Simulation summary

We ran r²SCAN and r²SCAN+rVV10 on AlPSe<sub>3</sub>S in P1 and found that its largest Pockels coefficient is 7.06 pm/V, its largest n3r is 101 pm/V and its largest n3r over the permittivity along the field is 12.7 pm/V.

We ran r²SCAN shifted to the HSE06 gap on Sc<sub>2</sub>PbK<sub>2</sub>O<sub>6</sub> in C2/m and found that its refractive index at 589 nm (perpendicular to the ab plane) is 1.83, its refractive index at 589 nm (along a) is 2.03 and its refractive index at 589 nm (along b) is 2.03.